Computed values

Mn$_{3}$CoB$_{4}$ (manganese cobalt boride) (Pm), (012) face / PET-MAD, on structures that it relaxed and DFT didn't (remark: on the MnB side of (012), next to B and Mn) / co-adsorption energy of neighbouring H$_{2}$O fragments from a machine-learning interatomic potential at its own optimised geometries: -1.13 eV